First-principles data

crystal, space group, case, method, result
triclinic ordered Mg0.5Hg0.5Se, "P1, No. 1", 300 K, r2SCAN+rVV10, phonon frequency below which 50% of the heat is carried for a grain size of 100 nm 44 cm^-1; phonon frequency below which 90% of the heat is carried for a grain size of 100 nm 111 cm^-1
Co5RhO8, R-3m, at 600 K, r2SCAN+U, phonon frequency below which 50% of the heat is carried for a grain size of 100 nm 123 cm^-1; phonon frequency below which 90% of the heat is carried for a grain size of 100 nm 302 cm^-1
braunite (Mn7SiO12), -, 600 K, r2SCAN+U, phonon frequency below which 50% of the heat is carried for a grain size of 100 nm 58 cm^-1; phonon frequency below which 90% of the heat is carried for a grain size of 100 nm 259 cm^-1
c-Zr3N4, -, 600 K, r2SCAN, phonon frequency below which 50% of the heat is carried for a grain size of 100 nm 127 cm^-1; phonon frequency below which 90% of the heat is carried for a grain size of 100 nm 383 cm^-1
In2Te2Se, Cc, at 300 K, r2SCAN+rVV10, phonon frequency below which 50% of the heat is carried for a grain size of 100 nm 28 cm^-1; phonon frequency below which 90% of the heat is carried for a grain size of 100 nm 55 cm^-1
cubic RhTaGe, "F-43m, No. 216", 300 K, r2SCAN, phonon frequency below which 50% of the heat is carried for a grain size of 100 nm 100 cm^-1; phonon frequency below which 90% of the heat is carried for a grain size of 100 nm 177 cm^-1
BiRuS, P21/c, at 300 K, r2SCAN, phonon frequency below which 50% of the heat is carried for a grain size of 100 nm 62 cm^-1; phonon frequency below which 90% of the heat is carried for a grain size of 100 nm 112 cm^-1
cubic Be2C, "Fm-3m, No. 225", 300 K, r2SCAN, phonon frequency below which 50% of the heat is carried for a grain size of 100 nm 419 cm^-1; phonon frequency below which 90% of the heat is carried for a grain size of 100 nm 633 cm^-1
CaMg2SbN, P4/mmm, at 600 K, r2SCAN, phonon frequency below which 50% of the heat is carried for a grain size of 100 nm 110 cm^-1; phonon frequency below which 90% of the heat is carried for a grain size of 100 nm 277 cm^-1
C16H6O10Ti2, I4122, at 300 K, r2SCAN+rVV10, phonon frequency below which 50% of the heat is carried for a grain size of 100 nm 77 cm^-1
triclinic CdGe2O5, "P-1, No. 2", 300 K, r2SCAN, phonon frequency below which 50% of the heat is carried for a grain size of 100 nm 91 cm^-1; phonon frequency below which 90% of the heat is carried for a grain size of 100 nm 323 cm^-1
monoclinic Zn2As2O7, "C2/c, No. 15", 300 K, r2SCAN, phonon frequency below which 50% of the heat is carried for a grain size of 100 nm 59 cm^-1; phonon frequency below which 90% of the heat is carried for a grain size of 100 nm 217 cm^-1
cubic Mn4Cu3SrO12, "Im-3, No. 204", 300 K, r2SCAN+U, phonon frequency below which 50% of the heat is carried for a grain size of 100 nm 120 cm^-1; phonon frequency below which 90% of the heat is carried for a grain size of 100 nm 290 cm^-1
monoclinic HgNd2O4, "C2/m, No. 12", 300 K, r2SCAN, phonon frequency below which 50% of the heat is carried for a grain size of 100 nm 58 cm^-1; phonon frequency below which 90% of the heat is carried for a grain size of 100 nm 156 cm^-1
cubic AuYBa2O6, "Fm-3m, No. 225", 300 K, r2SCAN, phonon frequency below which 50% of the heat is carried for a grain size of 100 nm 106 cm^-1; phonon frequency below which 90% of the heat is carried for a grain size of 100 nm 284 cm^-1
monoclinic SbTeI, "C2/m, No. 12", 600 K, r2SCAN+rVV10, phonon frequency below which 50% of the heat is carried for a grain size of 100 nm 33 cm^-1; phonon frequency below which 90% of the heat is carried for a grain size of 100 nm 123 cm^-1
monoclinic Ni2BaS4, "P21/m, No. 11", 300 K, r2SCAN, phonon frequency below which 50% of the heat is carried for a grain size of 100 nm 61 cm^-1; phonon frequency below which 90% of the heat is carried for a grain size of 100 nm 204 cm^-1
anticotunnite Cs2S, -, 300 K, r2SCAN+rVV10, phonon frequency below which 50% of the heat is carried for a grain size of 100 nm 28 cm^-1; phonon frequency below which 90% of the heat is carried for a grain size of 100 nm 76 cm^-1
monoclinic Pd3Mn2O8, "C2/m, No. 12", 600 K, r2SCAN+U, phonon frequency below which 50% of the heat is carried for a grain size of 100 nm 78 cm^-1; phonon frequency below which 90% of the heat is carried for a grain size of 100 nm 194 cm^-1
triclinic CoSO4F, "P-1, No. 2", 600 K, r2SCAN+U, phonon frequency below which 50% of the heat is carried for a grain size of 100 nm 83 cm^-1; phonon frequency below which 90% of the heat is carried for a grain size of 100 nm 346 cm^-1
tetragonal NiK2O2, "I4/mmm, No. 139", 300 K, r2SCAN+U, phonon frequency below which 50% of the heat is carried for a grain size of 100 nm 75 cm^-1; phonon frequency below which 90% of the heat is carried for a grain size of 100 nm 129 cm^-1
tetragonal Ga2ZnTe4, "I-42m, No. 121", 300 K, r2SCAN+rVV10, phonon frequency below which 50% of the heat is carried for a grain size of 100 nm 45 cm^-1; phonon frequency below which 90% of the heat is carried for a grain size of 100 nm 82 cm^-1
Ba3Nb2VO9, P-3m1, at 600 K, r2SCAN+U, phonon frequency below which 50% of the heat is carried for a grain size of 100 nm 85 cm^-1; phonon frequency below which 90% of the heat is carried for a grain size of 100 nm 324 cm^-1
tetragonal MnNiTeO6, "P42nm, No. 102", 300 K, r2SCAN+U, phonon frequency below which 50% of the heat is carried for a grain size of 100 nm 125 cm^-1; phonon frequency below which 90% of the heat is carried for a grain size of 100 nm 250 cm^-1
monoclinic Gd2Si2O7, "P21/c, No. 14", 600 K, r2SCAN, phonon frequency below which 50% of the heat is carried for a grain size of 100 nm 59 cm^-1; phonon frequency below which 90% of the heat is carried for a grain size of 100 nm 289 cm^-1
cubic Co21Ge2B6, "Fm-3m, No. 225", 600 K, r2SCAN, phonon frequency below which 50% of the heat is carried for a grain size of 100 nm 71 cm^-1; phonon frequency below which 90% of the heat is carried for a grain size of 100 nm 209 cm^-1
pyrite-type PdN2, Pa-3, at 300 K, r2SCAN, phonon frequency below which 50% of the heat is carried for a grain size of 100 nm 99 cm^-1; phonon frequency below which 90% of the heat is carried for a grain size of 100 nm 146 cm^-1
trigonal IrAlLaO6, "P-31c, No. 163", 600 K, r2SCAN, phonon frequency below which 50% of the heat is carried for a grain size of 100 nm 70 cm^-1; phonon frequency below which 90% of the heat is carried for a grain size of 100 nm 229 cm^-1
cubic ordered In0.75Al1.25O3, "Ia-3d, No. 230", 600 K, r2SCAN, phonon frequency below which 50% of the heat is carried for a grain size of 100 nm 62 cm^-1; phonon frequency below which 90% of the heat is carried for a grain size of 100 nm 428 cm^-1
double perovskite MoNiBa2O6, -, 300 K, r2SCAN+U, phonon frequency below which 50% of the heat is carried for a grain size of 100 nm 92 cm^-1; phonon frequency below which 90% of the heat is carried for a grain size of 100 nm 289 cm^-1